{"formula": "LaNi2P4", "sg": "I4/mmm", "xc": "r²SCAN", "CIELAB lightness L*": 73, "CIE 1976 a* coordinate": 1, "CIELAB b*": 2, "CIELAB chroma C*": 2}
{"formula": "Zr4NiZn3", "sg": "P4/mmm", "case": "Hg substituting for Zn (site 2 of 2), 1 in 12", "xc": "vdW-DF2", "remark": "doubtful: it includes the strain energy of another functional's geometry", "substitution energy E_sub [eV]": 1.08}
{"formula": "monolayer SnSe on Td-MoTe2", "xc": "r²SCAN+rVV10 with HSE06 band edges", "remark": "this method failed a lab check: a barrier's change between two contacts, against spectra", "Schottky barrier height for electrons [eV]": 1.36, "Schottky barrier height for holes [eV]": 0.184}
{"formula": "MgCr4S8", "sg": "F-43m", "xc": "r²SCAN", "volume [Å³/atom]": 18.8}
{"formula": "ZrGeO4", "sg": "Pmn21", "xc": "r²SCAN", "frequency of the lowest Γ-point optical mode (negative values denote imaginary frequencies) [cm-1]": 114.7, "κ_l,avg (300 K) [W m⁻¹ K⁻¹]": 9.857, "isotopically pure lattice thermal conductivity κ_pure at room temperature, averaged over x, y and z [W m⁻¹ K⁻¹]": 9.999}
{"formula": "La2Cr2CSi2", "sg": "I4/mmm", "case": "at 2 GPa", "xc": "vdW-DF3-opt2", "DOS near E_F (about ±0.2 eV) [states/eV per atom]": 0.891}
{"formula": "Ba4PtTi2O10", "sg": "Cmce", "case": "Pt on Ti's site, in the growth that favours it most", "xc": "r²SCAN with HSE06 band edges", "remark": "further charges may be stable", "defect formation energy at the valence band maximum (q = 0) [eV]": 0.00}
{"formula": "FeAsP", "sg": "P21/c", "xc": "r²SCAN", "ΔE_hull [meV/atom]": 33, "cohesive energy E_c [eV atom⁻¹]": 3.91, "mass per unit volume [g cm⁻³]": 6.51}